Compound  Symmetry  Functional  Result
perovskite YGaO3  Pnma  HISS  volume 10.8 Å³/atom
In5AgLa6  Cmmm  DFT-r2SCAN  absorption of a small sphere in water (400 to 700 nm) 19 μm²/μm³; absorption of a small sphere in water (700 to 1350 nm) 4.6 μm²/μm³
ZnCa2SrSe4  Cmcm  r²SCAN+rVV10 shifted to the HSE06 gap  refractive index at 589 nm (along a) 2.46; refractive index at 589 nm (along b) 2.45; refractive index at 589 nm (along c) 2.43
Zn3B7O13F  R3c  r²SCAN shifted to the HSE06 gap  refractive index at long wavelengths 1.65; electronic permittivity 2.73; refractive index at 589 nm 1.67; birefringence at long wavelengths 0.032; birefringence at 589 nm 0.033; Abbe number 83